DFT results

According to PBEsol, Al2AsSb (P-4m2) has a unit cell dimension a of 4.185 Å, a lattice parameter c of 5.919 Å, a density ρ of 4.014 g/cm3, a nearest-neighbor distance averaged over all atoms of 2.533 Å, a shortest Sb–neighbor distance in the first coordination shell of 2.628 Å and a distance from antimony to the furthest atom in its first coordination sphere of 2.628 Å.
According to r²SCAN, Y₂ScC₄S (Immm) has a density ρ of 4.15 g/cm3, an energy relative to the most stable decomposition products of 167 meV/atom, an E_coh per atom of 6.47 eV/atom and a total DOS at the Fermi energy of 0.36 per eV per atom.